NiCo2Ge2 (P-6m2), (11-20) surface, 7.7 Å film by PBEsol+DMFT (remark: not the ground state) -> coefficient of the T-linear term in the electronic heat capacity 34.825 mJ/(mol K²)
TiGeSi (F222, #22) by PBEsol+DMFT -> coefficient of the T-linear term in the electronic heat capacity 3.051 mJ/(mol K²)
LaPdNiSb2 (1 0 0) (P4/nmm, #129), film 6.8 angstroms in thickness by PBEsol+DMFT -> coefficient of the T-linear term in the electronic heat capacity 7.865 mJ/(mol K²)
Pt2Ni3 (I4/mmm, #139) by PBEsol+DMFT -> coefficient of the T-linear term in the electronic heat capacity 41.495 mJ/(mol K²)
Sc3Zr2TiCo6 (Cmmm, #65) by PBEsol+DMFT -> coefficient of the T-linear term in the electronic heat capacity 50.33 mJ/(mol K²)
WTi3C4 (P-6m2, #187) by PBEsol+DMFT -> coefficient of the T-linear term in the electronic heat capacity 19.512 mJ/(mol K²)
CoIn2 (P4/mmm, #123) by PBEsol+DMFT -> coefficient of the T-linear term in the electronic heat capacity 6.753 mJ/(mol K²)
Hf2VSe4Te2 (Cm, #8) by PBEsol+DMFT -> coefficient of the T-linear term in the electronic heat capacity 47.061 mJ/(mol K²)